Calculated properties

Q: What does DFT (r2SCAN) give for Y3Zn3Ge in #44?
A: The bare plasma frequency ω_pl is 3.21 eV, the square root of the mean-square Fermi velocity is 3.77 ×10⁵ m/s, the bulk resistivity × electron mean free path is 18.8 ×10⁻¹⁶ Ω m², the ħω_p,min is 1.15 eV, the Drude plasma energy (maximum over directions) is 3.91 eV and the electrical resistivity times electron mean free path (ρ·λ) for transport along the best axis is 13.1 ×10⁻¹⁶ Ω m².

Task: estimate the DFT (r2SCAN) result for Mg8Ga3 in #2.
Answer: bare plasma frequency ω_pl 4.62 eV, square root of the mean-square Fermi velocity 7.57 ×10⁵ m/s, bulk resistivity × electron mean free path 18.4 ×10⁻¹⁶ Ω m², ħω_p,min 4.49 eV, Drude plasma energy (maximum over directions) 4.78 eV and electrical resistivity times electron mean free path (ρ·λ) for transport along the best axis 17.3 ×10⁻¹⁶ Ω m²